DFT results

| compound | space group | method | result |
|---|---|---|---|
| CaZn3 | Pm-3m | HSEsol | unit cell volume 78.70 Å³; number of atoms in the cell 4 |
| GeSi2Sn | I-42d | r2SCAN meta-GGA | unit cell volume 385.6 Å³; number of formula units Z 4; volume per atom 24.10 Å³ |
| Cl4MgNa2 | Imma | r2SCAN+rVV10 | unit cell volume 675.4 Å³; number of formula units Z 4; volume per atom 24.12 Å³ |
| O6TaTi2 | P-31c | r2SCAN meta-GGA | unit cell volume (18 atoms) 194.6 Å³ |
| Li3SbS4 | I-42m | r2SCANh | unit cell volume (16 atoms) 347.2 Å³ |
| CrIrLaO6 | P-31c | r2SCAN+U | unit cell volume 236.5 Å³; number of atoms in the cell 18; volume per atom 13.14 Å³ |
| MoSe8TaTi2 | Pmm2 | DFT-LDA | unit cell volume 243.1 Å³; number of formula units Z 1; volume per atom 20.26 Å³ |
| LuCuSe2 | P3m1 | HSE06 hybrid DFT | unit cell volume 91.20 Å³; number of atoms in the cell 4 |